Computed values

Compound & Symmetry & Case & Functional & Result \\
\hline
diamond cubic Si & - & substitutional gallium complexed with substitutional bismuth & HSE06 hybrid DFT & magnetic moment (q = 0) 0 μ_B \\
Y₃MnAu₅ & R3̄, No. 148 & - & r2SCAN meta-GGA & Y 4d PDOS at E_F (states/eV/Y atom) 0.84; Mn 3d PDOS at E_F (states/eV/Mn atom) 0.32; Au 5d PDOS at E_F (states/eV/Au atom) 0.057 \\
YAlO₃ & Pnma, No. 62 & - & G₀W₀@r2SCAN & lowest direct QP gap from one-shot GW starting from r2SCAN 8.37 eV; lowest direct bandgap relative to the fundamental bandgap (one-shot GW from r2SCAN) 0.00 eV \\
MgPd₄Al₃ & P4/mmm, No. 123 & - & r2SCAN meta-GGA & unscreened plasma energy of the conduction electrons 7.84 eV; smallest principal value of unscreened ħω_p 7.71 eV; lowest plasmon energy ħω_pl 17.42 eV; quasi-static Q_LSPR (−ε_1/ε_2) at 633 nm 4.1; solar-weighted absorptance of an optically thick sample 24 %; daylight transmittance of a 10 nm film 68 % \\
AgRuO4 & I41/a & - & HSE06 hybrid DFT & calculated VBM–CBM gap 0.77 eV \\
Cu2In2Se3S & C2 & - & a fit to the RPA's screening (on r2SCAN's bands) & screening parameter μ 1.19 Å⁻¹ \\
SrCu3In3 & Pmmn & - & r2SCAN meta-GGA & minimum Cu–Cu interatomic distance 2.54 Å; d_NN(Cu–In) 2.66 Å; d_NN(Sr–Cu) 3.12 Å \\
In6SnTe10 & C2 & - & r2SCAN + SOC & r2SCAN+SOC band gap 1.02 eV \\
Hg₃USe₂Cl₆ & C2/m, No. 12 & - & r2SCAN+rVV10 & E above hull 56 meV per atom; cohesive energy (E_coh) 3.00 eV per atom; density 5.84 g/cm3; energy of formation including the spin-orbit interaction -1.206 eV per atom \\
In₄P₆N₁₂S & Cm, No. 8 & - & r2SCAN meta-GGA & hole effective mass at 18° from the a axis 1.1 mₑ; m_h at 18° to the (001) plane normal 2.1 mₑ; hole effective mass along b 4.4 mₑ \\
HfNb₂MoC₄ & C2/m, No. 12 & (010) surface plane, 6.3 Å thick film & HSE12s & N(E) within ~0.2 eV of E_F 0.304 states/eV per atom \\
NiPd₃Ga₂ & Ibam, No. 72 & - & r2SCAN meta-GGA & unscreened plasma energy of the conduction electrons 5.56 eV; smallest principal value of unscreened ħω_p 5.43 eV; quasi-static Q_LSPR (−ε_1/ε_2) at 633 nm 0.17; solar-weighted absorptance of an optically thick sample 41 %; daylight transmittance of a 10 nm film 29 %; width of the photon-energy range with hyperbolic dispersion 0.00 eV \\